DFT results

K2NdIO6 (space group Fm-3m) by r²SCAN => volume 14.9 Å³/atom